r²SCAN run on Ti2SrBaO6 (space group Fm-3m, No. 225) finished: conventional cell volume (40 atoms) = 495.8 Å³, volume per atom = 12.39 Å³
r²SCAN run on InGa2Al (space group P4/mmm) finished: conventional cell volume (4 atoms) = 78.00 Å³, volume per atom = 19.50 Å³
PET-OMat-S (machine-learned potential) run on FeAs2 (space group Pnnm) finished: conventional cell volume = 91.86 Å³, number of formula units Z = 2
r²SCAN run on WAlLa2N5 (space group C2/m, No. 12) finished: conventional cell volume (Z = 4) = 589.7 Å³
r²SCAN run on Mg2Cu3Ni (space group P-3m1, No. 164) finished: conventional cell volume (Z = 1) = 82.15 Å³
r²SCAN run on RbAsF6 (space group R-3, No. 148) finished: conventional cell volume (hexagonal axes, Z = 3) = 360.7 Å³
BEEF-vdW run on CrRu3Ta2N6 (space group C2/m, No. 12) finished: conventional cell volume = 244.8 Å³, number of formula units Z = 2
r²SCAN run on Ti2Si2O7 (space group C2/m) finished: conventional cell volume = 242.9 Å³, number of atoms in the cell = 22, volume per atom = 11.04 Å³
GGA-PBEsol run on PbGeSSe (space group Pmn2_1, No. 31) finished: conventional cell volume = 191.0 Å³, number of formula units Z = 2
r²SCAN run on Hg2MgSe2Te (space group Cm, No. 8) finished: conventional cell volume (12 atoms) = 364.5 Å³
PET-OMAD-S (machine-learned potential) run on PtMo2C (space group P-3m1, No. 164) finished: conventional cell volume (4 atoms) = 51.15 Å³, volume per atom = 12.79 Å³
r2SCAN+rVV10 run on GeSe2 (space group Ibam, No. 72) finished: conventional cell volume (Z = 4) = 348.5 Å³
r²SCAN run on Mg5SSe2Te2 (space group Imm2, No. 44) finished: conventional cell volume (20 atoms) = 563.2 Å³
GGA-PBEsol run on ZnMg3Se2Te2 (space group C2, No. 5) finished: conventional cell volume (16 atoms) = 453.8 Å³, volume per atom = 28.37 Å³
r²SCAN run on SrAu4 (space group I4/mmm) finished: conventional cell volume = 219.4 Å³, number of atoms in the cell = 10
r2SCAN+rVV10 run on Bi2Fr3Cl9 (space group P-3m1, No. 164) finished: conventional cell volume (Z = 1) = 472.6 Å³